{"compound": "TaCu3TeS3", "space_group": "R3m", "method": "HSE", "net magnetization [μ_B/atom]": 0.00}